{"formula": "monoclinic Rb2NpSnSe4", "sg": "P2/m", "xc": "HSE", "calculated minimum vertical gap between the valence and conduction bands [eV]": 1.04}
{"formula": "monoclinic Li5OsO5", "sg": "C2/m", "xc": "HSE", "calculated minimum vertical gap between the valence and conduction bands [eV]": 2.73}
{"formula": "triclinic gadolinium metaborate (GdB3O6)", "sg": "P-1", "xc": "HSE", "calculated minimum vertical gap between the valence and conduction bands [eV]": 7.46, "D_calc [g/cm³]": 4.05, "formation energy with respect to competing phases [meV/atom]": 38}
{"formula": "hexagonal niobium disulfide (NbS2)", "sg": "P-6m2", "xc": "r2SCAN+rVV10", "calculated minimum vertical gap between the valence and conduction bands [eV]": 0.34}
{"formula": "orthorhombic Rb2OsBr2Cl4", "sg": "Fmmm", "xc": "HSE", "calculated minimum vertical gap between the valence and conduction bands [eV]": 1.50}
{"formula": "CsInTe2", "sg": "C2/c", "case": "on the r2SCAN+rVV10 structure", "xc": "HISS", "calculated minimum vertical gap between the valence and conduction bands [eV]": 2.62}
{"formula": "In3Ga4Sb3Te6", "sg": "F222", "xc": "HSE", "calculated minimum vertical gap between the valence and conduction bands [eV]": 0.86, "D_calc [g/cm³]": 5.41, "formation energy with respect to competing phases [meV/atom]": 37}
{"formula": "zinc-blende GaAs", "sg": "F-43m", "lab value": "band gap 1.43 eV (zincblende), band gap 1.35 eV (direct), density 5.32 g/cm³ (cubic, 298 K)", "xc": "HSEsol", "calculated minimum vertical gap between the valence and conduction bands [eV]": 1.42, "calculated E_g (with SOC) [eV]": 1.30, "D_calc [g/cm³]": 5.39, "formation energy with respect to competing phases [meV/atom]": -450}